Simulation summary

ZrP$_{2}$O$_{6}$F$_{2}$ (P$\bar{3}$m1), sheet, number of layers: 3 by SevenNet-l3i5+D3(BJ) (machine-learned potential) → cleaving energy 0.30 J/m²
ThOI2 (R3m), sheet, 1 layer by MACE-MPA-0+D3(BJ) (machine-learned potential) → cleaving energy 0.34 J/m²
H$_{2}$Cd$_{2}$O$_{3}$ (P$\bar{3}$m1), sheet, number of layers: 2 by SevenNet-l3i5+D3(BJ) (machine-learned potential) → cleaving energy 0.45 J/m²
PbCa$_{2}$Br$_{6}$ (C2/m), sheet, 1L by r2SCAN+D3(BJ) → cleaving energy 0.17 J/m²